Simulation summary

Task: estimate the r2SCAN result for Ag2CuNpO6 (space group C2/m).
Answer: closest Cu–O contact distance 1.83 Å, closest Np–O contact distance 1.85 Å and closest Ag–O contact distance 2.23 Å

Q: What does r2SCAN+rVV10 give for SnBi3 (space group R-3m)?
A: The nearest-neighbour Bi–Bi distance is 3.03 Å and the closest Sn–Bi contact distance is 3.06 Å.

Q: What does r2SCAN+rVV10 give for Rb3Bi3UTe8 (space group R-3m)?
A: The closest U–Te contact distance is 3.09 Å, the closest Bi–Te contact distance is 3.14 Å and the closest Rb–Te contact distance is 3.63 Å.

Q: What does r2SCAN+rVV10 give for C4H12N6 (space group P21/c)?
A: The closest H–N contact distance is 1.03 Å, the closest C–H contact distance is 1.09 Å and the closest C–N contact distance is 1.44 Å.

Q: What does r2SCAN+rVV10 give for MgCdTeSe (space group Cc)?
A: The closest Mg–Se contact distance is 2.57 Å, the closest Cd–Se contact distance is 2.66 Å and the closest Mg–Te contact distance is 2.78 Å.

Task: estimate the r2SCAN+U result for MnSe2O5 (space group C2/c).
Answer: closest Se–O contact distance 1.66 Å and closest Mn–O contact distance 2.16 Å

Task: estimate the r2SCAN result for ZrGe (space group Pnma).
Answer: nearest-neighbour Ge–Ge distance 2.65 Å and closest Zr–Ge contact distance 2.75 Å

Q: What does r2SCAN give for Ta2Mn (space group I4/mmm)?
A: The closest Ta–Mn contact distance is 2.65 Å.

Task: estimate the r2SCAN+rVV10 result for Cs2Pt3US6 (space group Fmmm).
Answer: closest Pt–S contact distance 2.35 Å, closest U–S contact distance 2.73 Å and closest Cs–S contact distance 3.37 Å

Q: What does r2SCAN give for yttrium oxyorthosilicate (space group Pnma)?
A: The closest Si–O contact distance is 1.63 Å and the closest Y–O contact distance is 2.23 Å.

Task: estimate the r2SCAN result for CeMn2B6 (space group Immm).
Answer: nearest-neighbour B–B distance 1.74 Å, closest Mn–B contact distance 2.11 Å and closest Ce–B contact distance 2.79 Å

Task: estimate the r2SCAN+U result for Cs4KPu3O12 (space group I4/m).
Answer: closest Pu–O contact distance 1.82 Å, closest K–O contact distance 2.61 Å and closest Cs–O contact distance 3.15 Å